DFT (LDA) gives Sn2Ge5C (R3m) a cell volume V (hexagonal axes) of 513.2 Å³ and a number of formula units Z of 3.
r2SCAN+rVV10 gives RbCu2TaSe4 (Ama2) a cell volume V (32 atoms) of 833.6 Å³ and a volume per atom of 26.05 Å³.
r2SCAN+rVV10 predicts that Mg4TeSe3 (Pmn21) has a cell volume V of 443.7 Å³, a number of formula units Z of 2 and a volume per atom of 27.73 Å³.
DFT-r2SCAN predicts that Pd2PtCu (Imma) has a cell volume V (Z = 4) of 228.0 Å³ and a volume per atom of 14.25 Å³.
optB86b-vdW predicts that Tl2In (I4/mmm) has a cell volume V of 174.2 Å³ and a number of formula units Z of 2.
HSE06+D3(BJ) predicts that ZrTiSe2Te2 (P3m1) has a cell volume V of 144.7 Å³, a number of formula units Z of 1 and a volume per atom of 24.11 Å³.
MACE-MPA-0 (machine-learned potential) predicts that Lu2Mn3NiGa4 (C222) (remark: not the ground state) has a cell volume V of 339.6 Å³ and a number of formula units Z of 2.
DFT-PBE gives Ni3Pd (Fm-3m) a cell volume V (Z = 4) of 195.4 Å³.
DFT-r2SCAN predicts that Li5HCl4 (I4/mmm) has a cell volume V of 307.4 Å³, a number of atoms in the cell of 20 and a volume per atom of 15.37 Å³.
DFT-HSE06 predicts that K2LiSb (Cmcm) has a cell volume V (Z = 4) of 571.7 Å³.
PET-OMat-S (machine-learned potential) predicts that Cd3P2 (Ia-3) has a cell volume V (Z = 16) of 1955 Å³.
PET-OMat-S (machine-learned potential) gives InAlN2 (P3m1) a cell volume V of 53.00 Å³, a number of atoms in the cell of 4 and a volume per atom of 13.25 Å³.
DFT-PBE predicts that Nb2O2F3 (C2/c) has a cell volume V of 371.8 Å³ and a number of formula units Z of 4.
r2SCAN+SOC predicts that CaLa2Ga3 (P4/mmm) has a cell volume V of 155.9 Å³ and a number of formula units Z of 1.
SevenNet-0 (machine-learned potential) gives RbNaCdSe2 (Cccm) a cell volume V of 634.4 Å³ and a number of formula units Z of 4.
DFT-r2SCAN gives Lu2Rh14In3 (R-3m) a cell volume V (hexagonal axes, 57 atoms) of 940.5 Å³.
r2SCAN+U predicts that CoB2S4O16 (P21/c) has a cell volume V (46 atoms) of 542.3 Å³ and a volume per atom of 11.79 Å³.
r2SCAN+rVV10 gives PdC4N2H6Br2 (P21/c) a cell volume V of 427.8 Å³ and a number of formula units Z of 2.
r2SCAN+rVV10 gives TeO3 (R-3c) a cell volume V (hexagonal axes) of 272.4 Å³ and a number of atoms in the cell of 24.
DFT-PBE predicts that Hf2ZrS3 (R32) has a cell volume V (hexagonal axes) of 313.4 Å³ and a number of atoms in the cell of 18.
PET-OMat-S (machine-learned potential) predicts that Pd5Mg (Cmmm) has a cell volume V (12 atoms) of 186.0 Å³.
DFT-PBEsol gives ScTaO4 (P-4m2) a cell volume V of 62.28 Å³, a number of formula units Z of 1 and a volume per atom of 10.38 Å³.
PET-MAD-S 1.6+D3(BJ) (machine-learned potential) predicts that Te4Sb3AsBr4 (Cm) has a cell volume V of 790.6 Å³, a number of formula units Z of 2 and a volume per atom of 32.94 Å³.
mBEEF gives La3GaO (Pm-3m) a cell volume V (Z = 1) of 124.0 Å³ and a volume per atom of 24.81 Å³.
TM predicts that SnSe (I4/mmm) has a cell volume V (Z = 4) of 222.2 Å³ and a volume per atom of 27.77 Å³.
DFT-r2SCAN gives MnFeGa2 (Pmmn) a cell volume V of 107.5 Å³ and a number of formula units Z of 2.
MACE-MPA-0 (machine-learned potential) predicts that Mg3Cu2In (P4/mmm) has a cell volume V (Z = 1) of 108.6 Å³.
DFT-r2SCAN gives TlInCl2 (P213) a cell volume V (16 atoms) of 459.7 Å³ and a volume per atom of 28.73 Å³.
MACE-MPA-0 (machine-learned potential) gives TiTa3 (R-3m) a cell volume V (hexagonal axes, Z = 3) of 214.2 Å³ and a volume per atom of 17.85 Å³.
DFT-r2SCAN predicts that CoRh4 (I4/m) has a cell volume V of 133.3 Å³, a number of formula units Z of 2 and a volume per atom of 13.33 Å³.
DFT-r2SCAN predicts that ZrNbGa (I4/mmm) has a cell volume V of 226.8 Å³ and a number of atoms in the cell of 12.
SevenNet-l3i5 (machine-learned potential) predicts that SnGe3Si8 (P3m1) has a cell volume V (Z = 1) of 267.4 Å³.